DFT results

As measured, HfO2 (Fm-3m) at ambient pressure has a static permittivity of 22 (single crystal, 298 K, stabilized with 15% yttria). GGA-PBE predicts that cubic hafnia (at 12 GPa) has a static relative permittivity of 29.4.
GGA-PBEsol gives HfSnS2Se2 (space group No. 5) (remark: doubtful) a static relative permittivity of 10.6.
r²SCAN gives Cs2Li2ZrTe4 (space group No. 12) a static relative permittivity of 31.8.
Experiment gives unstrained InP (cubic, F-43m) a static permittivity of 12.5 (298 K). r²SCAN predicts that WZ indium phosphide (-1% [0001] uniaxial strain) (remark: doubtful) has a static relative permittivity of 12.1.